Computed values

| crystal | symmetry | case | functional | remark | result | experiment |
|---|---|---|---|---|---|---|
| trigonal Hf$_2$Ni$_{12}$Si$_7$ | #147 | Ga atom occupying a Si lattice site (Ga$_\text{Si}$) (6-fold site), 1 in every 14 substituted | HISS | doubtful: the average over energy may be far from the value at the Fermi level itself, and can even change the other way | density of states within about 0.4 eV of the Fermi level 0.299 states/eV per atom | - |
| tetragonal MgRh$_2$Pt | #123 | - | MS1 | - | density of states within about 0.4 eV of the Fermi level 0.741 states/eV per atom | - |
| tetragonal Ba$_2$Nb$_5$O$_9$ | #123 | - | r²SCAN | - | density of states within about 0.4 eV of the Fermi level 0.176 states/eV per atom | - |
| hexagonal MoCo$_6$Al | #187 | Ni atom occupying a Co lattice site (Ni$_\text{Co}$) (site 2 of 2), 1 in every 18 substituted | r²SCAN | doubtful | density of states within about 0.4 eV of the Fermi level 0.854 states/eV per atom; spin polarisation near the Fermi level -40.64 %; net spin moment of the cell 17.24 μB; largest spin moment on one atom 1.375 μB | - |
| MnAl | P4/mmm | spins parallel | LDA | - | density of states within about 0.4 eV of the Fermi level 0.655 states/eV per atom; spin polarisation near the Fermi level -34.96 %; largest spin moment on one atom 2.051 μB | MnAl (τ, P4/mmm): ordered moment = 1.94 μB (for Mn) |
| hexagonal VFeSb | #194 | - | r²SCAN | - | density of states within about 0.4 eV of the Fermi level 1.140 states/eV per atom; spin polarisation near the Fermi level -0.70 %; largest spin moment on one atom 2.160 μB | - |
| gamma-MoC | #187 | Pd atom occupying a Mo lattice site (Pd$_\text{Mo}$), 1 in every 18 substituted | SOGGA | - | density of states within about 0.4 eV of the Fermi level 0.284 states/eV per atom | - |
| rutile NbO$_2$ | #136 | - | vdW-DF3-opt1 | - | density of states within about 0.4 eV of the Fermi level 0.475 states/eV per atom | - |